Calculated properties

Ba2Ag3O4Br2 (space group I4/mmm, #139); r2SCAN; mass that the first step gives off as O2: 2.6 %